Calculated properties

MgCd2Te3 in Cc, N on Te's site, site 4a at 0.38 0.42 0.13, in the growth that favours it most by r2SCAN+rVV10 with HSE06 band edges -> E$_{form}$ (E$_{F}$ at midgap) 2.13 eV